First-principles data

r2SCAN+DMFT at 600 K with a fixed double counting gives MoMnRu6 (space group P-6m2, No. 187) (double counting: fixed, bands: r2scan, kelvin: 600) a share of the density of states projected onto magnetic ions at the poorer gap edge in dynamical mean-field theory (0 if there is no gap or a wide band sets it) of 0.00 %.
r2SCAN with HSE06 band edges gives Cr incorporated on the In sublattice in brownmillerite barium indate (Wyckoff position 4b at (0.25, 0.56, 0.03), most favourable chemical potential limit for the defect) (remark: further charges may be stable) a formation energy ΔEf with the Fermi level at the center of the bandgap of -0.68 eV.
r2SCAN+rVV10 gives MgCd7Te8 (space group F-43m, No. 216) a root-mean-square displacement of Mg along one axis at 0 K of 0.064 Å, a root-mean-square displacement of Cd along one axis at 0 K of 0.049 Å and a root-mean-square displacement of Te along one axis at 0 K of 0.043 Å.
r²SCAN gives a neutral Sr vacancy defect (9-fold site) in Sr2HgP2 (space group Cmc21, No. 36) (30-atom supercell, referenced to the pure elements) an E_f of 4.70 eV.
r²SCAN predicts that HfZrRh2 (space group Cmcm, No. 63) has a calculated band gap Eg of 0.00 eV.
HSE06 gives YCuMnGe2 (space group I-4m2, No. 119) (+0.75% [110] uniaxial strain) a density of states N(E) averaged over approximately EF ± 0.2 eV of 0.307 states/eV per atom, a near-EF spin polarization of -45.59 %, a highest spin moment of any atom of 4.075 Bohr magnetons, an elastic strain energy of 0.403 meV per atom and a σ_uniaxial (tensile > 0) of 0.969 GPa.
r²SCAN gives Y10AuP5S4 (space group P4/mmm) a crystallographic density Dx of 5.07 g/cm^3, an energy above the lowest-energy combination of other phases of 52 meV per atom, a cohesive energy Ec of 5.62 eV per atom and a DOS at the Fermi level of 0.31 per eV per atom.
HSE06 predicts that Rb2As2SSe3 (space group P1, No. 1) has a lattice parameter along the a axis of 6.729 Å, a unit-cell edge length b of 6.831 Å and a unit-cell edge length c of 7.046 Å.
HSE06 gives the (100) surface plane of cobalt(II) orthosilicate (Co2SiO4) (space group Pnma, No. 62) (top layer Co, then 2 O, from the bulk band edges) a CBM depth below vacuum of 1.94 eV.
PBEsol gives Ga2BiPO8 (space group Cmmm, No. 65) (remark: doubtful: differences from other cells or methods may come from unequal k-meshes, smearings or other settings) a lowest q = 0 optical phonon frequency ν_opt (minus sign if imaginary) of 92.41 cm⁻¹.
r²SCAN predicts that Ba2SrWO6 (space group C2/m, No. 12) has a bulk modulus divided by modulus of rigidity of 3.01, a speed of longitudinal sound waves of 4.94 km/s, a transverse elastic wave velocity vt of 2.37 km/s, an average elastic wave velocity vm of 2.66 km/s, a Debye temperature TD of 316 K and a theoretical minimum κL of 0.85 W/(m K).
HISS predicts that VTiSiC3 (space group P3m1, No. 156) (shear strain of +3.6% between the [11-20] and [1-100] directions) has a lowest q = 0 optical phonon frequency ν_opt (minus sign if imaginary) of 116.1 cm⁻¹.
r²SCAN gives K3ScSi2O7 (space group P63/mmc) a bulk elastic modulus of 102 GPa.
r2SCAN with HSE06 band edges gives Ta2AlC on top of c-BN(110) (remark: this method failed its lab check) a Schottky barrier Φn of 3.18 eV and a Schottky barrier Φp of 2.60 eV.
r²SCAN predicts that NbAlCo (space group P63/mmc, No. 194) has a density of states N(E) averaged over approximately EF ± 0.2 eV of 0.448 states/eV per atom, a GH of 69.62 GPa, a polycrystalline Young's modulus (Hill) of 186.2 GPa, an elastic modulus C11 of 293.4 GPa, an elastic modulus C12 of 201.2 GPa and an elastic modulus C13 of 99.07 GPa.
r²SCAN predicts that NbWMo (space group Fmm2, No. 42) has a density of states at the Fermi energy of 0.48 per eV per atom.